Formula & Symmetry & System & Functional & Ir isomer shift relative to Ir metal [mm/s] \\
\hline
monoclinic Rh3Ir2Pt4 & C2/m, No. 12 & Mössbauer signal from 193Ir nuclei & DFT (r2SCAN) & 0.03 \\